Calculated properties

InEu$_{3}$O in Pm$\bar{3}$m, As in dilute solid solution by r2SCAN+rVV10 (remark: it replaces In; with a chemical potential of -1.59 eV for the replaced atom) -> solution energy relative to the elemental solute -3.36 eV
TlMn2In2Cl7 in C2/m by r2SCAN+U+rVV10 -> atomic volume 26.6 A^3/atom
C$_{10}$H$_{10}$CdCl$_{2}$N$_{2}$S$_{2}$ in C2/c by r2SCAN+rVV10 -> computed energy gap 2.60 eV
BiSrS$_{2}$F in P4/nmm, Bi antisite on the Sr site, in the growth that favours it most by r2SCAN+rVV10 with HSE06 band edges (remark: further charges may be stable; By its imaginary polar vibration the perfect crystal would distort at 0 K, and these numbers are for the undistorted form) -> defect formation energy of the +1 charge state for E$_{F}$ at the valence band edge -0.73 eV, defect formation energy of the 0 charge state for E$_{F}$ at the valence band edge 0.49 eV
potassium fluoride (100) (Fm$\bar{3}$m)/gadolinium niobate (110) (C2/c) interface by r2SCAN+rVV10 -> work of separation W$_{sep}$ 0.770 J/m², d$_{min}$ (film–substrate) 2.27 Å, interface dipole -1.19 eV
Rb3CeBi3S8 in R-3m by r2SCAN+rVV10 -> formation energy relative to the convex hull 18 meV per atom, E$_{coh}$ 3.75 eV per atom, density ρ 4.72 g/cm^3, E$_{form}$ (SOC) -1.077 eV per atom
ZnAu$_{4}$Sc$_{5}$ in P4/mmm by r²SCAN -> ε$_{1}$ at 633 nm -2.5, Im(ε) at 633 nm 7.6
largely disordered zinc gate electrode on amorphous hafnium oxide, with 4.5 interfacial O atoms per nm² by r²SCAN (remark: a learned potential made the glass) -> work function of the separated electrode 4.999 eV
CsAcSeTe in R3m by r²SCAN -> frequency of the lowest Γ-point optical mode (negative values denote imaginary frequencies) 47.73 cm^-1, mean high-frequency relative permittivity 4.782, zero-frequency electronic refractive index (directional average) 2.187, refractive index difference n$_{e}$ − n$_{o}$ -0.203
CoCr$_{3}$As$_{4}$ in P2/m by r2SCAN with spin–orbit coupling -> spin part of the magnetisation 0.34 T
BiInS2 in C2/c by r2SCAN+rVV10 -> CIELAB lightness L* 62, colour parameter a* 7, b* value 1, metric chroma C*$_{ab}$ 7
bismuth antimonate (BiSbO$_{4}$) in Cm by MACE-MPA-0 (machine-learned potential) -> enthalpy of formation -1.45 eV per atom
bismuth scandate (BiScO$_{3}$) in R3c by r²SCAN (remark: without LO-TO splitting) -> highest optical phonon frequency at Γ 668 cm^-1
In$_{4}$Mg$_{7}$Ca$_{3}$ in C2/m by r²SCAN -> stiffness coefficient c$_{44}$ 35.4 GPa, stiffness coefficient c$_{55}$ 11.1 GPa, stiffness coefficient c$_{66}$ 27.3 GPa, stiffness coefficient c$_{15}$ -9.8 GPa, stiffness coefficient c$_{25}$ 2.3 GPa, stiffness coefficient c$_{35}$ 2.2 GPa
face-centered cubic metallic lead by r²SCAN -> root mean square electron velocity on the Fermi surface 1.46 ×10⁶ m/s, Allen–Dynes logarithmically averaged phonon energy 4.7 meV, Allen–Dynes root-mean-square phonon frequency ω$_{2}$ 5.3 meV, product λ⟨ω²⟩ of electron-phonon coupling strength and mean-square phonon energy 45 meV², phonon energy at which the cumulative electron-phonon coupling λ(ω) reaches half its total 4.5 meV, energy of the highest-frequency phonon mode 8.4 meV
Fe$_{3}$La$_{2}$SrO$_{9}$ in P2$_{1}$/c by HSE06 -> computed energy gap 0.00 eV
La$_{2}$OTe$_{2}$ in Ibam by r2SCAN+rVV10 -> root-mean-square displacement of tellurium atoms along a at 298 K 0.110 Å, u$_{rms}$(Te) along b at 298 K 0.101 Å, u$_{rms}$,∥c(Te, 298 K) 0.094 Å
NdCsF$_{4}$ in P4/mmm by r²SCAN -> in-plane (ab) hole effective mass 2.6 m_0
GaScGe$_{2}$ in I4/mmm by r²SCAN -> volume-normalized absorption cross section of a small nanosphere in water (400–700 nm) 7.3 μm²/μm³, volume-normalized absorption cross section of a small nanosphere in water (700–1350 nm) 2.7 μm²/μm³
Na2InGa3I6 in C2/m by r2SCAN+rVV10 -> I 5p electron count per atom (filled states) 5.3, DOS-weighted average of E − E$_{VBM}$ over occupied I 5p states -2.76 eV
ZnRhBa$_{2}$ in P2$_{1}$/m by r²SCAN -> Ba 5p electron count per atom (filled states) 6.0, occupied Ba 5p band center relative to the Fermi level -14.12 eV, Rh 4d electron count per atom (filled states) 9.0, occupied Rh 4d band center relative to the Fermi level -1.82 eV, Zn 3d electron count per atom (filled states) 10, occupied Zn 3d band center relative to the Fermi level -7.30 eV
bilayer MgAsSe3 by r2SCAN+rVV10 -> interfacial normal stiffness 44.6 GPa/nm, k$_{s}$ 14.1 GPa/nm, vertical separation Δz from the lower layer's top atom to the upper layer's bottom atom 3.30 Å
InNaGe$_{2}$O$_{6}$ in C2/c by GW (G0W0@r2SCAN) -> computed energy gap 5.31 eV
BaSi2 in P4332, -1.2% biaxial strain in the (001) plane by evGW@r2SCAN (remark: doubtful) -> computed energy gap 0.28 eV; vs measured: unstrained BaSi2 (orthorhombic): band gap 1.3 eV (polycrystal, resistivity vs temperature)
silicon triboride (SiB$_{3}$) in Imma by r2SCAN with spin–orbit coupling -> undoped electrical conductivity over relaxation time along the a axis at 900 K 0.00078 ×10¹⁸ per Ω m s, undoped electrical conductivity over relaxation time along the b axis at 900 K 0.00063 ×10¹⁸ per Ω m s, σ$_{cc}$/τ at zero doping and T = 900 K 0.00065 ×10¹⁸ per Ω m s
BaAg2PbF8 in I-4 by r²SCAN -> formation energy relative to the convex hull 55 meV per atom, E$_{coh}$ 3.79 eV per atom, density ρ 6.03 g/cm^3, E$_{form}$ (SOC) -2.296 eV per atom
Ni$_{2}$MgCeAs$_{2}$ in P$\bar{3}$m1 by r²SCAN -> unscreened plasma frequency 2.45 eV, Fermi velocity v$_{F}$ (rms) 2.46 ×10⁵ m/s, figure of merit ρ$_{0λ}$ 22.7 ×10⁻¹⁶ Ω m², min. plasma freq. 2.18 eV, maximum Drude plasma frequency 2.57 eV, resistivity–mean free path product along the best axis 21.5 ×10⁻¹⁶ Ω m²
Ti$_{8}$Se$_{3}$ (20$\bar{1}$) (C2/m)/niobium nitride (10$\bar{1}$0) (P$\bar{6}$m2) interface by r2SCAN+rVV10 -> work of separation W$_{sep}$ 4.15 J/m², d$_{min}$ (film–substrate) 1.88 Å, contact potential difference Φ(film) − Φ(substrate) -1.85 eV
TiNpAgO$_{6}$ in P$\bar{3}$1c, Np-237 Mossbauer data by r²SCAN -> Np Mössbauer shift δ (w.r.t. NpAl$_{2}$) -75 mm/s
GaAu$_{2}$Ba$_{5}$ in I4/mcm by r²SCAN -> resistivity × MFP, worst axis 58.2 ×10⁻¹⁶ Ω m², charge-current spin polarization P$_{j}$ -10 %
lanthanum copper oxysulfide (LaCuOS) in P4/nmm, Zr substituting for La by r2SCAN with HSE06 band edges -> (1+/0) CTL above the VBM 1.60 eV, (1+/0) CTL below the CBM 1.29 eV, (0/1-) CTL above the VBM 1.99 eV, (0/1-) CTL below the CBM 0.90 eV
antimony sulfobromide (SbSBr) in C2/m, at 4 GPa by rVV10 -> frequency of the lowest Γ-point optical mode (negative values denote imaginary frequencies) 53.62 cm^-1